Calculated properties

| Formula | Functional | Remark | Lattice vibrational entropy at 300 K [k_B per atom] | Zero point energy E$_{ZP}$ [meV/atom] |
|---|---|---|---|---|
| amorphous Sb29Ge20Te44Se7 | r2SCAN+rVV10 | a learned potential made the glass | 5.75 | 19.1 |
| amorphous Hf59Ti31Si10 oxide | r2SCAN+rVV10 | a learned potential made the glass | 2.24 | 73.8 |
| amorphous La$_{0.82}$Hf$_{0.18}$O$_{1.59}$ | r2SCAN+rVV10 | a learned potential made the glass | 3.12 | 50.7 |
| amorphous Ga$_{0.66}$Zn$_{0.18}$In$_{0.08}$Sn$_{0.08}$O$_{1.45}$ | r2SCAN+rVV10 | a learned potential made the glass | 2.43 | 68.2 |
| amorphous ZrHfO$_x$N$_y$ (Zr:Hf = 73:27, O:N = 51:49) | r2SCAN+rVV10 | a learned potential made the glass | 2.36 | 68.1 |
| amorphous SiO2-Al2O3-La2O3-B2O3 (14.9 mol% Al2O3, 11.7 mol% La2O3 and 3.2 mol% B2O3, balance SiO2) | r2SCAN+rVV10 | a learned potential made the glass | 1.95 | 94.2 |
| amorphous Sb$_{0.22}$Se$_{0.78}$ | r2SCAN+rVV10 | - | 5.41 | 22.6 |
| amorphous Zr$_{0.36}$Al$_{0.26}$La$_{0.26}$Ti$_{0.12}$O$_{1.74}$ | r2SCAN+rVV10 | a learned potential made the glass | 2.32 | 69.9 |
| amorphous Y2O3/Al2O3-doped SiO2 (10.5 mol% Y2O3 and 5.8 mol% Al2O3) | r2SCAN+rVV10 | a learned potential made the glass | 1.84 | 96.3 |
| amorphous Ge$_{0.34}$Sb$_{0.36}$Te$_{0.3}$ | r2SCAN+rVV10 | a learned potential made the glass | 5.44 | 21.3 |
| amorphous Sb$_{0.22}$Te$_{0.32}$Se$_{0.24}$S$_{0.22}$ | r2SCAN+rVV10 | a learned potential made the glass | 5.33 | 23.6 |
| amorphous Fe$_{0.66}$Zr$_{0.16}$B$_{0.18}$ | DFT-r2SCAN | a learned potential made the glass | 3.26 | 45.4 |
| amorphous Si81Ca19 oxide | r2SCAN+rVV10 | a learned potential made the glass; the cells have voids | 1.82 | 98.1 |
| amorphous Sn$_{0.58}$Zn$_{0.42}$O$_{1.58}$ | r2SCAN+rVV10 | a learned potential made the glass | 2.53 | 65.0 |
| amorphous Sn$_{0.53}$Si$_{0.27}$Ga$_{0.2}$O$_{1.9}$ | r2SCAN+rVV10 | a learned potential made the glass | 2.16 | 79.0 |
| amorphous C-Si-H (46 at.% Si and 8 at.% H, balance C, density 2.660 g/cm³) | r2SCAN+rVV10 | a learned potential made the glass | 1.21 | 112 |